DFT results

non-crystalline SnO2–In2O3–ZnO–SiO2 (73 mol% SnO2, 5.8 mol% In2O3, 11.6 mol% ZnO, 9.5 mol% SiO2) / r²SCAN+rVV10 (remark: a learned potential made the glass) / density ρ 6.190 g cm⁻³ / Young's modulus of elasticity 112 GPa / mean cationic coordination number ⟨CN⟩ 5.53 / mean bond length ⟨d⟩ 2.041 Å / formation energy -1.85 eV per atom
CaGa3Pd2 in P6/mmm, No. 191 / r2SCAN / unscreened free-carrier plasma energy ħω_p 5.80 eV / smallest principal Drude plasma energy ħω_p 5.73 eV / first (lowest) plasmon energy 13.03 eV / localized surface plasmon resonance quality factor −ε1/ε2 at 633 nm 0.87 / solar absorptance at zero transmittance 32 % / light transmittance τv of a 10 nm layer 44 %
CaHg2O6Te in R-3, No. 148 / r2SCAN / r2SCAN gap without SOC 1.31 eV
CoTaZn in Cmcm, No. 63 / r2SCAN / formation enthalpy -0.12 eV per atom
Pd2Si3Y3 in Cmcm, No. 63, valence-band holes / HSE06 + SOC / 300 K Seebeck coefficient when doped to 1e+18 carriers per cubic centimeter 3 μV K⁻¹ / 300 K Seebeck coefficient when doped to 1e+19 carriers per cubic centimeter 3 μV K⁻¹
Br3OTa in Aem2, No. 39 / r²SCAN+D3(BJ) / directionally averaged hole effective mass (harmonic mean) 2.052 m_e
Cs3GaAs2 in P21/c / r²SCAN+rVV10 / electron effective mass m* 0.30 m_e
CuPdPtTa in I-4m2, No. 119 / r2SCAN / mean ε2 over 800–2500 nm (interband only, no Drude term) 33
C20H32CdN4O6S2 in P-1, No. 2 / r²SCAN+rVV10 / V/N 8.6 A^3/atom
Mg3S2Se5Zn4 in R3m, No. 160, As_S center (next to 4 Zn), substituted fraction x = 1/6 / LDA / total spin magnetic moment of the cell 1 Bohr magnetons / largest atomic spin magnetic moment 0.432 Bohr magnetons
AlGeLa in P63/mmc, No. 194 / r2SCAN / absorption cross section per unit volume of a small sphere in water from 400 to 700 nm 17 μm²/μm³ / absorption cross section per unit volume of a small sphere in water from 700 to 1350 nm 5.3 μm²/μm³
matlockite-type BiBrO / HSE06 (remark: doubtful: it includes the strain energy of another functional's geometry) / formation enthalpy -1.16 eV per atom [experiment: formation enthalpy = -297 kJ/mol]